Calculated properties

CrAgO2F2 (P2_1/m) by r2SCAN+U shifted to the HSE06 gap -> calculated offset of the absorption onset above the band gap 0.12 eV, photon energy at which the direct absorption coefficient reaches 10 μm⁻¹ 1.95 eV, ideal PCE at 0.5 μm absorber thickness (direct transitions only) 23.1 %
La2SnO5 (Pnma), (210) surface by r²SCAN -> specific surface energy 0.77 J m-2
SrTl(110) (Pm-3m)/BaZrN2(001) (P4/nmm) by r2SCAN+rVV10 (remark: this method failed a lab check: work of separation) -> W_sep 0.647 J m-2
MgB7(010) (Imma) on AgBr(100) (Fm-3m) by r2SCAN+rVV10 with HSE06 band edges -> valence band offset of MgB7 with respect to AgBr 0.26 eV, conduction band offset of MgB7 with respect to AgBr 0.47 eV
AlGa2Zn3 (P6_3/mmc) by r²SCAN -> magnitude of CQ(Al) 2.60 MHz, highest nuclear quadrupole resonance frequency of aluminum 0.781 MHz
Pd2CeCaAs2 (Pnnm) by GGA-PBEsol -> relative energy vs. P-3m1 ordering 9.508 meV atom⁻¹
Pd5La2P2 (P4/mmm) by r²SCAN -> formation energy -0.96 eV/atom
Pt2Pd3Mg (P2_1/m) by r²SCAN -> real part ε1 of the complex permittivity for 633 nm light -13, imaginary relative permittivity (2nk) at 633 nm 17
SrB2C2 (I4/mcm), at 600 K by r²SCAN -> κL 19 W m⁻¹ K⁻¹, phonon thermal conductivity of the isotopically pure crystal 20 W m⁻¹ K⁻¹, lattice thermal conductivity including grain-boundary scattering (100 nm grains) 15 W m⁻¹ K⁻¹, lattice component of thermal diffusivity 6.5 mm²/s, volumetric heat capacity at constant volume 2.86 MJ/(m³ K), mode-heat-capacity-weighted average anharmonic linewidth as a percentage of frequency 1.6
Pd6Sn2Te (P-62m) by r²SCAN -> spectral extent of optical hyperbolicity 0.00 eV, mean interband ε″ (800–2500 nm) 38
K8Cr4UO24N2 (P-1) by r²SCAN -> number of 3p electrons per potassium atom in filled states 6.0, potassium 3p band centre (filled states only, valence band top at zero) -11.15 eV, number of 3d electrons per chromium atom in filled states 3.9, chromium 3d band centre (filled states only, valence band top at zero) -3.67 eV, number of 6d electrons per uranium atom in filled states 1.7, uranium 6d band centre (filled states only, valence band top at zero) -3.28 eV
NaPr2OsO6 (P21/c) by r²SCAN -> 44 component of the elastic stiffness tensor in Voigt notation 72.1 GPa, 55 component of the elastic stiffness tensor in Voigt notation 54.6 GPa, 66 component of the elastic stiffness tensor in Voigt notation 67.8 GPa, 15 component of the elastic stiffness tensor in Voigt notation -1.8 GPa, 25 component of the elastic stiffness tensor in Voigt notation -9.1 GPa, 35 component of the elastic stiffness tensor in Voigt notation 9.8 GPa
Cu2Ir2Ce3Si4 (Immm) by r²SCAN -> number of 5d electrons per cerium atom in filled states 2.4, occupied Ce 5d band centre relative to EF -2.48 eV, number of 4f electrons per cerium atom in filled states 1.1, occupied Ce 4f band centre relative to EF -0.43 eV, number of 5d electrons per iridium atom in filled states 8.0, occupied Ir 5d band centre relative to EF -3.59 eV
Tl2AcNpSe4 (P2/m) by r2SCAN+rVV10 -> magnetic moment 0.00 μB/atom
Ga2InTe3 (C2/m) by LDA -> magnetic moment 0.00 μB/atom
InCmCl6 (C2) by r2SCAN+rVV10 -> energy above the ground-state hull 68 meV atom⁻¹, cohesive energy Ec 3.81 eV/atom, ρ 4.14 g/cm^3, total moment μ_tot 7 μB per formula unit, spin-orbit-corrected formation energy per atom -1.967 eV/atom
Zr3InC2 (P63/mmc) by r²SCAN -> mean interband ε″ (800–2500 nm) 23
Fe3Mn5Si16 (P4/mmm), wavelength: 633, thickness: 10 by r2SCAN, for the best-conducting or the mean polarisation (remark: above a zero of ε1 at 0.70 eV that is too damped to count) -> first plasmon energy Ep (best-conducting or mean polarisation) 21.25 eV
TaNi4Ga (C2/m) by r²SCAN -> number of 4p electrons per gallium atom in filled states 2.7, occupied Ga 4p band centre relative to EF -4.10 eV
Ti6Pt7Al16 (Fm-3m) by r²SCAN -> number of 3d electrons per titanium atom in filled states 2.9, occupied Ti 3d band centre relative to EF -1.51 eV, number of 5d electrons per platinum atom in filled states 9.0, occupied Pt 5d band centre relative to EF -5.01 eV, number of 3p electrons per aluminum atom in filled states 2.3, occupied Al 3p band centre relative to EF -4.31 eV
HgAcH2F8 (P-1) by HSE -> calculated band-gap energy 2.06 eV
ordered CuIn0.5Ga0.5TeSe (C2), at 300 K by r2SCAN+rVV10 -> median MFP of heat-carrying phonons 120 nm, thermal-conductivity-weighted median phonon group velocity 2.0 km s⁻¹, median τ of heat-carrying phonons 54 ps
In2PtCo2Pd (P3m1) by GGA-PBEsol -> volume per atom 15.0 Å³ per atom
Ga2ZnCo6V3 (Immm) by r²SCAN -> volume per atom 11.6 Å³ per atom
PbSnSe2, sheet by r²SCAN (remark: doubtful: it includes the strain energy of another functional's geometry) -> formation energy -0.38 eV/atom
Cd3Pt3Sc2Zr (Amm2) by HSE -> calculated band-gap energy 0.00 eV
Sc2CF2 (R-3m), at 600 K by r2SCAN+rVV10 -> κL 9.5 W m⁻¹ K⁻¹, phonon thermal conductivity of the isotopically pure crystal 9.5 W m⁻¹ K⁻¹, lattice thermal conductivity including grain-boundary scattering (100 nm grains) 7.5 W m⁻¹ K⁻¹, lattice component of thermal diffusivity 3.2 mm²/s, volumetric heat capacity at constant volume 3.01 MJ/(m³ K), mode-heat-capacity-weighted average anharmonic linewidth as a percentage of frequency 3.4
NpCaP2 (R-3m) by r²SCAN -> bare intraband plasma frequency ħω_p 2.20 eV, minimum unscreened plasma energy over polarizations 0.16 eV, energy of the lowest-lying plasmon 16.33 eV, fraction of incident sunlight absorbed by an opaque specimen 65 %, visible light transmittance of a 10 nm film 42 %, spectral extent of optical hyperbolicity 0.29 eV
R-3c CaCO3(10-11) on P63mc ZnO(11-20) by r2SCAN+rVV10 -> W_sep 0.797 J m-2, minimum interfacial distance 1.99 Å, dipole-induced potential shift at the interface -0.882 eV
Cu2Sb-type manganese aluminum germanide, (111) facet by r²SCAN -> specific surface energy 1.20 J m-2
MoErO4F (P2_1/c), oxygen-on-fluorine antisite defect (OF), in the growth that favours it most by r2SCAN with HSE06 band edges -> defect formation energy at the valence band maximum (q = +3) -1.40 eV, defect formation energy at the valence band maximum (q = +2) -1.01 eV, defect formation energy at the valence band maximum (q = 0) 1.75 eV, defect formation energy at the valence band maximum (q = -1) 3.96 eV
PtSnS2Te2 (P2/m), -3.6% uniaxial strain along [100] by optB88-vdW (remark: without LO-TO splitting) -> highest optical phonon frequency at Γ 285 cm-1